Simulation summary

According to DFT-r2SCAN, Cu₂BaSiSeS₃ in #1 has a single-crystal elastic constant C44 of 17.4 GPa, a single-crystal elastic constant C55 of 10.6 GPa, a single-crystal elastic constant C66 of 19.8 GPa, a single-crystal elastic constant C14 of 3.6 GPa, a single-crystal elastic constant C15 of 0.8 GPa and a single-crystal elastic constant C16 of 9.9 GPa.

According to DFT-r2SCAN, AlZnCu₄ in #12 has a single-crystal elastic constant C46 of -2.0 GPa.

According to DFT-r2SCAN, Ag2HgSiSeS3 in Cm has a single-crystal elastic constant C11 of 93.7 GPa, a single-crystal elastic constant C12 of 36.0 GPa, a single-crystal elastic constant C13 of 51.2 GPa, a single-crystal elastic constant C22 of 68.9 GPa, a single-crystal elastic constant C23 of 42.0 GPa and a single-crystal elastic constant C33 of 69.1 GPa.

At the DFT-r2SCAN level, Rh₂Ni₂Y₃Si₄ in #71 shows a single-crystal elastic constant C44 of 64.1 GPa, a single-crystal elastic constant C55 of 69.5 GPa and a single-crystal elastic constant C66 of 93.1 GPa.

According to DFT-r2SCAN, Ta2Ni3 in P4/nmm has a single-crystal elastic constant C11 of 308 GPa, a single-crystal elastic constant C12 of 217 GPa, a single-crystal elastic constant C13 of 164 GPa, a single-crystal elastic constant C33 of 384 GPa, a single-crystal elastic constant C44 of 97.5 GPa and a single-crystal elastic constant C66 of 139 GPa.

According to r2SCAN+rVV10, ordered ZrTe₀.₅S₁.₅ in #12 has a single-crystal elastic constant C46 of -13.0 GPa.

At the DFT-r2SCAN level, ZnIrMg₄ in #140 shows a single-crystal elastic constant C11 of 84.6 GPa, a single-crystal elastic constant C12 of 71.4 GPa, a single-crystal elastic constant C13 of 35.1 GPa, a single-crystal elastic constant C33 of 133 GPa, a single-crystal elastic constant C44 of 24.5 GPa and a single-crystal elastic constant C66 of 42.7 GPa.

At the r2SCAN+rVV10 level, Ba2SnBiP in P21/m shows a single-crystal elastic constant C44 of 7.8 GPa, a single-crystal elastic constant C55 of 7.5 GPa, a single-crystal elastic constant C66 of 6.5 GPa, a single-crystal elastic constant C15 of -4.7 GPa, a single-crystal elastic constant C25 of 1.2 GPa and a single-crystal elastic constant C35 of 3.0 GPa.

According to DFT-r2SCAN, Tl2Zn(SeO4)2·6H2O in P21/c has a single-crystal elastic constant C46 of 0.7 GPa.

At the DFT-r2SCAN level, GaNa₅Ge₂ in #11 shows a single-crystal elastic constant C46 of -1.0 GPa.

At the r2SCAN+U level, ZrFeF₆ in #2 shows a single-crystal elastic constant C45 of -0.4 GPa, a single-crystal elastic constant C46 of 4.2 GPa and a single-crystal elastic constant C56 of 11.6 GPa.

At the r2SCAN+U level, Mn₃P₂O₈ in #14 shows a single-crystal elastic constant C44 of 36.3 GPa, a single-crystal elastic constant C55 of 23.9 GPa, a single-crystal elastic constant C66 of 21.6 GPa, a single-crystal elastic constant C15 of -6.1 GPa, a single-crystal elastic constant C25 of 0.1 GPa and a single-crystal elastic constant C35 of -11.4 GPa.

According to DFT-r2SCAN, paradamite (Zn₂AsO₅H) has a single-crystal elastic constant C24 of -2.2 GPa, a single-crystal elastic constant C25 of 18.1 GPa, a single-crystal elastic constant C26 of 4.1 GPa, a single-crystal elastic constant C34 of -5.4 GPa, a single-crystal elastic constant C35 of 19.3 GPa and a single-crystal elastic constant C36 of 5.1 GPa.

According to DFT-r2SCAN, AuTiZr₂C in #123 has a single-crystal elastic constant C11 of 348 GPa, a single-crystal elastic constant C12 of 70.2 GPa, a single-crystal elastic constant C13 of 76.2 GPa, a single-crystal elastic constant C33 of 342 GPa, a single-crystal elastic constant C44 of 88.0 GPa and a single-crystal elastic constant C66 of 83.7 GPa.

According to r2SCAN+rVV10, NH₄Li(NH₃)₄PNH₂S₃·NH₃ in #2 has a single-crystal elastic constant C24 of -1.1 GPa, a single-crystal elastic constant C25 of -0.1 GPa, a single-crystal elastic constant C26 of -1.8 GPa, a single-crystal elastic constant C34 of 1.6 GPa, a single-crystal elastic constant C35 of -2.5 GPa and a single-crystal elastic constant C36 of -1.3 GPa.

According to r2SCAN+rVV10, Bi2WO4(TeO3)2 in C2/c has a single-crystal elastic constant C46 of -17.7 GPa.

At the DFT-r2SCAN level, Ga₂Sr₂Si in #12 shows a single-crystal elastic constant C46 of -3.6 GPa.

According to DFT-r2SCAN, Zr₃Sc₂YN₆ in #12 has a single-crystal elastic constant C11 of 448 GPa, a single-crystal elastic constant C12 of 114 GPa, a single-crystal elastic constant C13 of 123 GPa, a single-crystal elastic constant C22 of 448 GPa, a single-crystal elastic constant C23 of 124 GPa and a single-crystal elastic constant C33 of 432 GPa.

At the r2SCAN and HSE06 level, V₂ZnCuO₇ in #5 shows a single-crystal elastic constant C11 of 64.1 GPa, a single-crystal elastic constant C12 of 43.0 GPa, a single-crystal elastic constant C13 of 43.7 GPa, a single-crystal elastic constant C22 of 147 GPa, a single-crystal elastic constant C23 of 77.1 GPa and a single-crystal elastic constant C33 of 151 GPa.

According to DFT-r2SCAN, La2Ni5B4 in C2/m has a single-crystal elastic constant C44 of 62.9 GPa, a single-crystal elastic constant C55 of 47.8 GPa, a single-crystal elastic constant C66 of 103 GPa, a single-crystal elastic constant C15 of 23.7 GPa, a single-crystal elastic constant C25 of -10.1 GPa and a single-crystal elastic constant C35 of 1.6 GPa.

According to DFT-r2SCAN, Ca6ZnGa5 in Cmmm has a single-crystal elastic constant C44 of 44.8 GPa, a single-crystal elastic constant C55 of 44.9 GPa and a single-crystal elastic constant C66 of 14.7 GPa.

According to DFT-r2SCAN, WTa₃Ti₂ in #2 has a single-crystal elastic constant C45 of 4.0 GPa, a single-crystal elastic constant C46 of -3.1 GPa and a single-crystal elastic constant C56 of -6.0 GPa.

According to r2SCAN+U, RuNiLi₄O₆ in #5 has a single-crystal elastic constant C46 of -9.9 GPa.

According to r2SCAN+U, NaV(SO4)2 in C2/m has a single-crystal elastic constant C44 of 29.8 GPa, a single-crystal elastic constant C55 of 22.1 GPa, a single-crystal elastic constant C66 of 35.4 GPa, a single-crystal elastic constant C15 of -12.3 GPa, a single-crystal elastic constant C25 of -10.8 GPa and a single-crystal elastic constant C35 of -7.7 GPa.